Task: estimate the Boltzmann equation in r2SCAN, with Mg's mass set to 112.4 result for MgCd7O8 (P3m1) (temperature: 300, mass of: Mg, mass: 112.4).
Answer: r2SCAN BTE 4ph share of heat-carrying phonon scattering at T = 300 K with mass substitution on one element 16.7 %, Λ50 at 300 K (phonon BTE, r2SCAN, mass of one element changed) 22.1 nm, r2SCAN phonon thermal conductivity in the a direction at 300 K from Boltzmann transport theory with one element's mass artificially altered 7.03 W/mK, b-axis lattice thermal conductivity at 300 K (BTE, r2SCAN) with the atomic mass of one element changed 7.03 W/mK and lattice thermal conductivity along the c axis at 300 K (BTE, r2SCAN, one element's mass modified) 9.59 W/mK